DFT results

orthorhombic Al$_3$In$_2$Sb$_5$ in No. 44 was studied in r2SCAN meta-GGA, where its volume of the conventional unit cell equals 631.5 Å³ and its number of formula units Z equals 2.
Within r2SCAN+rVV10, monoclinic PtSb$_4$Zr$_2$ in No. 11 is found to have a volume of the conventional unit cell (28 atoms) of 636.7 Å³.